Computed values

Task: estimate the PBE+D3(BJ) result for an atomically thin sheet of InSbTe3 (bilayer, parallel stacking, Te over Sb).
Answer: adhesion energy between the two layers 0.419 J m⁻²

Q: What does PBE+D3(BJ) give for an atomically thin sheet of InGaSSe (bilayer, parallel stacking, Se over Ga)?
A: The adhesion energy between the two layers is 0.286 J m⁻².

Task: estimate the LDA result for an atomically thin sheet of ZrSSe (bilayer, 180° twist, Se on top of S).
Answer: adhesion energy between the two layers 0.113 J m⁻²

Q: What does r²SCAN+rVV10 give for a sheet of Ge2SbBiSe5 (two layers, parallel, Se over Se)?
A: The adhesion energy between the two layers is 0.182 J m⁻².

Q: What does PET-OMAD-S+D3(BJ) (machine-learned potential) give for an atomically thin sheet of MoSe2 (two monolayers stacked with a 180° twist, selenium above selenium)?
A: The adhesion energy between the two layers is 0.580 J m⁻².

Task: estimate the rev-vdW-DF2 result for an atomically thin sheet of GaSe (bilayer, parallel stacking, Se over Ga) (remark: doubtful: differences from other cells or methods may come from unequal k-meshes, smearings or other settings).
Answer: adhesion energy between the two layers 0.237 J m⁻²

Task: estimate the PBE+D3 result for an atomically thin sheet of BeSiCS (bilayer, 180° twist, S on top of C).
Answer: adhesion energy between the two layers 0.274 J m⁻²

Q: What does r²SCAN+D3(BJ) give for an atomically thin sheet of MoSTe (parallel-stacked bilayer with Te in the hollow position)?
A: The adhesion energy between the two layers is 0.451 J m⁻².

Task: estimate the PBE+D3(BJ) result for an atomically thin sheet of SnS2 (bilayer, parallel stacking, S over Sn).
Answer: adhesion energy between the two layers 0.282 J m⁻²

Task: estimate the LDA result for an atomically thin sheet of HfS2 (bilayer, 180° twist, S on top of Hf).
Answer: adhesion energy between the two layers 0.170 J m⁻²

Task: estimate the PBE+D3(BJ) result for an atomically thin sheet of MgCl2 (bilayer, parallel stacking, Cl over Cl).
Answer: adhesion energy between the two layers 0.133 J m⁻²

Task: estimate the PBE+D3(BJ) result for an atomically thin sheet of InGaSTe (bilayer, 180° twist, S on top of Te).
Answer: adhesion energy between the two layers 0.186 J m⁻²

Task: estimate the MACE-MPA-0+D3(BJ) (machine-learned potential) result for an atomically thin sheet of InS (parallel-stacked bilayer with S in the hollow position).
Answer: adhesion energy between the two layers 0.312 J m⁻²

Task: estimate the PET-MAD-S 1.6+D3(BJ) (machine-learned potential) result for an atomically thin sheet of BiSbSe2Te (bilayer, 180° twist, Se on top of Sb).
Answer: adhesion energy between the two layers 0.336 J m⁻²

Q: What does PET-MAD-S 1.6+D3(BJ) (machine-learned potential) give for an atomically thin sheet of InGaTe2 (two monolayers stacked with a 180° twist, tellurium above tellurium)?
A: The adhesion energy between the two layers is 0.152 J m⁻².

Task: estimate the PET-MAD-S 1.6+D3(BJ) (machine-learned potential) result for an atomically thin sheet of HfSSe (bilayer, parallel stacking, S over S).
Answer: adhesion energy between the two layers 0.334 J m⁻²

Q: What does LDA give for an atomically thin sheet of WSe2 (2L, θ = 180°, Se-over-hollow registry)?
A: The adhesion energy between the two layers is 0.151 J m⁻².

Q: What does PET-OMAD-S+D3(BJ) (machine-learned potential) give for a sheet of CdI2 (two layers, turned 180°, I over a deeper I)?
A: The adhesion energy between the two layers is 0.351 J m⁻².

Task: estimate the CHGNet 0.3.0+D3(BJ) (machine-learned potential) result for a sheet of WSeTe (two layers, parallel, Te over Se).
Answer: adhesion energy between the two layers 0.420 J m⁻²

Task: estimate the PBE+D3(BJ) result for an atomically thin sheet of Bi2Te2S (bilayer, parallel stacking, Te over Te).
Answer: adhesion energy between the two layers 0.237 J m⁻²

Task: estimate the PBE+D3(BJ) result for an atomically thin sheet of ScSbSe2Te (bilayer, 180° twist, Te on top of Se).
Answer: adhesion energy between the two layers 0.268 J m⁻²

Task: estimate the PET-OMat-S+D3(BJ) (machine-learned potential) result for an atomically thin sheet of SnSSe (bilayer, parallel stacking, Se over S).
Answer: adhesion energy between the two layers 0.199 J m⁻²

Task: estimate the LDA result for an atomically thin sheet of CdCl2 (bilayer, 0° twist, Cl over deeper-lying Cl).
Answer: adhesion energy between the two layers 0.223 J m⁻²

Q: What does PBE+D3 give for a sheet of InSe (two layers, turned 180°, Se over In)?
A: The adhesion energy between the two layers is 0.276 J m⁻².

Task: estimate the LDA result for a sheet of BiSbSe3 (two layers, parallel, Se over Se) (remark: doubtful: it includes the strain energy of another functional's geometry).
Answer: adhesion energy between the two layers 0.119 J m⁻²